Computed values

the Er-Cu-Zn compound ErCu4Zn [No. 216] (in the ScCu4Zn lattice) was studied in OFR2, where its magnetic moment equals 0.5 Bohr magnetons per atom.